Crystal & Symmetry & Method & Result \\
\hline
Ag6ThF12 & R-3 & r²SCAN & 4d orbital population per Ag atom (occupied states) 9.7; barycentre of the filled part of the Ag 4d band referenced to the Fermi energy -1.66 eV; 6d orbital population per Th atom (occupied states) 1.1; barycentre of the filled part of the Th 6d band referenced to the Fermi energy -5.13 eV; 5f orbital population per Th atom (occupied states) 0.6; barycentre of the filled part of the Th 5f band referenced to the Fermi energy -4.24 eV \\
TlCrGeS3 & P2_1/m & r²SCAN & average partial charge on thallium by Bader partitioning 0.64 e; average partial charge on chromium by Bader partitioning 1.41 e; average partial charge on germanium by Bader partitioning 0.77 e; average partial charge on sulfur by Bader partitioning -0.94 e \\